DFT results

Ag6Al4Ba (P-6m2, No. 187) was studied in DFT-r2SCAN, where its width of the hyperbolic frequency range equals 0.00 eV and its mean interband ε″ (800–2500 nm) equals 47.